Within r2SCAN, orthorhombic TaSiN3 in Pca21, orthorhombic is found to have a net magnetization of 0.00 μ_B/atom. Within r2SCAN+rVV10, hexagonal MoSe2 in P63mc, hexagonal is found to have a net magnetization of 0.00 μ_B/atom. CrFe3Te4 in P-43m was studied in optB88-vdW, where its net magnetization equals 0.83 μ_B/atom. Within r2SCAN, orthorhombic GdOsB2 in Pnma, orthorhombic is found to have a net magnetization of 1.72 μ_B/atom. Within r2SCAN+U, rhombohedral Cr2O3 in R-3c, rhombohedral is found to have a net magnetization of 0.00 μ_B/atom. cubic MnPd2In in Fm-3m, cubic (biaxial ε_∥ = +3%, (001) plane) was studied in LDA, where its net magnetization equals 1.01 μ_B/atom. Within r2SCAN+U, orthorhombic BaMnF4 in Cmc21, orthorhombic is found to have a net magnetization of 0.00 μ_B/atom. monoclinic CsCdRuBr6 in C2, monoclinic was studied in r2SCAN+rVV10, where its net magnetization equals 0.11 μ_B/atom.